DFT results

## hcp Cu (P63/mmc)
DFT-r2SCAN results
conventional cell volume (2 atoms): 22.99 Å³
volume per atom: 11.50 Å³